Simulation summary

Task: estimate the r²SCAN+rVV10 result for ordered W0.5Mo0.5Te1.5Se0.5 in P-6m2 (at a temperature of 300 K).
Answer: 50% quantile of the κ_L-weighted phonon frequency distribution 56 cm-1 and 90% quantile of the κ_L-weighted phonon frequency distribution 94 cm-1